Within DFT (r2SCAN), rhombohedral B2 Bi1 Lu1 O6 (R-3) is found to have a conventional cell volume (hexagonal axes, Z = 3) of 363.3 Å³.

Within DFT-PBE, RuAl2B6 (R-3m) is found to have a volume of the unit cell (hexagonal axes) of 232.4 Å³ and a number of formula units Z of 3.

Within r²SCANh, Rb2Pd3S4 (Fmmm) is found to have a conventional cell volume of 897.5 Å³ and a number of formula units Z of 4.

hexagonal Cl3 Na1 V1 (P6_3/mmc) was studied in DFT-PBEsol (remark: not the ground state; doubtful: it relaxed to a cell whose proportions differ from the given one's by over 8%), where its unit-cell volume (10 atoms) equals 222.0 Å³.

Within PET-MAD-S 1.6 (machine-learned potential), monoclinic Cl1 F1 H4 K6 (C2/m) is found to have a volume of the conventional unit cell of 560.9 Å³ and a number of formula units Z of 2.

Within PBEsol+D3, In2TeSe (R3m) is found to have a unit cell volume (hexagonal axes) of 378.8 Å³ and a number of formula units Z of 3.

cubic Li1 O2 Rh1 (Fd-3m) was studied in hybrid DFT (HSE06), where its unit cell volume (Z = 16) equals 603.5 Å³.

Ge-I was studied in DFT-PBEsol, where its unit cell volume (8 atoms) equals 182.9 Å³.

hexagonal Mo1 N2 (P6_3/mmc) was studied in PW91, where its unit cell volume (Z = 2) equals 57.20 Å³.

Within DFT (r2SCAN), KBaZrTaO6 (F-43m) is found to have a unit cell volume of 553.6 Å³, a number of formula units Z of 4 and a volume per atom of 13.84 Å³.

Within DFT-PBEsol, cubic Mg4 S1 Se3 (Pm-3m) is found to have a volume of the unit cell of 156.1 Å³ and a number of atoms in the cell of 8.

orthorhombic Co2 Hf1 Si2 V1 (Pmn2_1) was studied in SevenNet-0 (machine-learned potential), where its cell volume equals 159.5 Å³ and its number of atoms in the cell equals 12.

tetragonal Ba6 Bi3 S2 (I4/mmm) was studied in r²SCAN+rVV10, where its cell volume V equals 961.8 Å³ and its number of atoms in the cell equals 22.

tetragonal Ca1 O8 W2 Zn1 (I-4) was studied in HISS, where its cell volume V equals 284.0 Å³ and its number of formula units Z equals 2.

Within r²SCAN+U, Fr3UBr6 (P21/c) is found to have a unit cell volume of 962.8 Å³ and a number of formula units Z of 2.

Within DFT (r2SCAN), orthorhombic Co5 Ni1 Ta2 (Amm2) is found to have a unit cell volume (Z = 2) of 189.4 Å³.

orthorhombic Co1 Si1 Ti1 (Pnma) was studied in DFT-PBEsol, where its volume of the unit cell (12 atoms) equals 151.6 Å³.

tetragonal K1 Mg1 Sb1 (P4/nmm) was studied in DFT-PBE, where its cell volume V (Z = 2) equals 195.5 Å³.

cubic Nb1 Pb1 Rh1 (F-43m) was studied in DFT (r2SCAN), where its unit cell volume equals 244.4 Å³ and its number of formula units Z equals 4.

Within BEEF-vdW, monoclinic Al3 Cu1 Ti2 (Pm) is found to have a volume of the conventional unit cell of 93.86 Å³, a number of atoms in the cell of 6 and a volume per atom of 15.64 Å³.

Within GFN1-xTB (tight binding), Bi3AsSe3Te3 (R3m) is found to have a unit cell volume (hexagonal axes) of 796.8 Å³ and a number of formula units Z of 3.

monoclinic Mo1 Se4 W1 (C2/m) was studied in GFN1-xTB (tight binding), where its unit cell volume (24 atoms) equals 463.8 Å³ and its volume per atom equals 19.33 Å³.

monoclinic Cu1 Rh1 Se2 (P2_1/m) was studied in DFT (r2SCAN), where its volume of the conventional unit cell (8 atoms) equals 166.3 Å³ and its volume per atom equals 20.79 Å³.

Within DFT (r2SCAN), ScZrTa3C5 (I4mm) is found to have a unit cell volume of 234.0 Å³ and a number of formula units Z of 2.